| Crystal | Symmetry | System | Method | Result |
|---|---|---|---|---|
| RuNi7 | Fm-3m, No. 225 | copper at the ruthenium position, site fraction 1/4 | r²SCAN | unit cell dimension a 7.053 Å; mean dopant-site bond length (CN = 12) 2.479 Å; change in average atomic volume -1.315 % |
| Ba5Sb2OS | P4/mmm, No. 123 | - | AM05 | Debye temperature derived from elastic moduli 211.2 K |
| KLi2PbF8 | P-1, No. 2 | - | r2SCAN with spin–orbit coupling | magnetocrystalline anisotropy coefficient 0.015 MJ/m³; E_MAE 0.0078 meV per magnetic atom; spin magnetization 0.07 T |
| NaTl2CeI6 | R3 | - | HSE | calculated E_g^dir 3.96 eV |